DFT results

Ga₃InBAs₅ (space group R3m); r²SCAN; conventional cell volume (hexagonal axes) 662.4 Å³; number of atoms in the cell 30
B₃Sb₂As (space group Imm2); r²SCAN; cell volume V 199.2 Å³; number of formula units Z 2
AgH₃NBr (space group P2₁/m); PET-MAD-S 1.6 (machine-learned potential); conventional cell volume 173.2 Å³; number of atoms in the cell 12
Ga₃CuTi₅ (space group P6₃/mcm); r²SCAN; unit cell volume (18 atoms) 280.4 Å³
SrSc2IrO6 (space group P1); r²SCAN; volume of the unit cell (Z = 8) 967.2 Å³
rock-salt LiCl (space group Fm3̄m); r²SCAN (remark: doubtful); unit cell volume 131.2 Å³; number of atoms in the cell 8
2H β-GaSe; PET-OMAD-S+D3(BJ) (machine-learned potential); unit cell volume 183.5 Å³; number of formula units Z 4; volume per atom 22.93 Å³
ScNbO4 (space group P-4m2); GGA-PBEsol; volume of the unit cell (6 atoms) 62.18 Å³
Ti3Ir2Zn2 (space group Cmmm); r²SCAN; conventional cell volume (14 atoms) 208.2 Å³
Fe2CoNi4 (space group R3m); MEAM (force field); unit-cell volume (hexagonal axes, 21 atoms) 236.1 Å³
L12 FePd₃; MACE-MPA-0 (machine-learned potential); volume of the conventional unit cell (Z = 1) 59.22 Å³
Cs2(OH)2·H2O (space group Imm2); r²SCAN+rVV10; unit cell volume (Z = 2) 280.4 Å³
hexagonal close-packed Sn; SevenNet-0 (machine-learned potential); volume of the conventional unit cell (2 atoms) 55.94 Å³
W₃TaBa₂N₉ (space group P6₃/m); r²SCAN; unit cell volume (Z = 2) 497.4 Å³
cubic PtK₂Br₆ (space group Fm3̄m); r²SCAN+rVV10; cell volume (Z = 4) 1069 Å³; volume per atom 29.69 Å³
AsGa₂AlN₄ (space group P4̄2m); SevenNet-l3i5 (machine-learned potential); conventional cell volume 97.35 Å³; number of formula units Z 1; volume per atom 12.17 Å³
TiGdSbO₆ (space group P312); r²SCAN+U; unit cell volume 115.2 Å³; number of atoms in the cell 9; volume per atom 12.80 Å³
RbCaO₃H₃ (space group P1); r²SCAN+rVV10; unit cell volume (Z = 1) 99.76 Å³; volume per atom 12.47 Å³
Sn₃ZrS₆Te₂ (space group P3m1); r²SCAN+D3(BJ); unit cell volume (12 atoms) 299.6 Å³
novgorodovaite (CaCH₂O₃Cl); GGA-PBEsol; volume of the conventional unit cell (Z = 4) 369.7 Å³
AuCuBi2O2S2 (space group P-4m2); rev-vdW-DF2; conventional cell volume 136.1 Å³; number of atoms in the cell 8; volume per atom 17.01 Å³
wurtzite MgSe (space group P6₃mc); PET-OMAD-S (machine-learned potential); unit cell volume 104.6 Å³; number of formula units Z 2
Tm₆IO₁₂ (space group R3̄); r²SCAN; unit cell volume (hexagonal axes, 57 atoms) 745.6 Å³
Zn₄BeS₅ (space group I4̄m2); PET-MAD-S 1.6 (machine-learned potential); volume of the conventional unit cell 370.0 Å³; number of formula units Z 2
Ni₂Os₂Y₄SiGe₇ (space group Cm); r²SCAN; unit-cell volume 587.5 Å³; number of atoms in the cell 32; volume per atom 18.36 Å³
B2 AlCo (space group Pm3̄m); GGA-PBEsol; cell volume V (Z = 1) 22.48 Å³
MnCrTa₂ (space group Fm3̄m); GGA-PBEsol; unit cell volume 225.6 Å³; number of atoms in the cell 16
AlZr₃Hf₂ (space group R32); PET-OMat-S (machine-learned potential); volume of the conventional unit cell (hexagonal axes, 18 atoms) 392.7 Å³
Al₄ZnMgO₈ (space group F4̄3m); DFT-LDA; unit cell volume (56 atoms) 516.9 Å³; volume per atom 9.230 Å³
marcasite-type RuSb2 (space group Pnnm); SCAN; unit cell volume 127.1 Å³; number of formula units Z 2
PrAg2Ge2 (space group I4/mmm); r²SCAN; conventional cell volume (10 atoms) 205.1 Å³
Zn₈S₅Se₃ (space group P3m1); GGA-PBEsol; unit cell volume (16 atoms) 325.8 Å³; volume per atom 20.36 Å³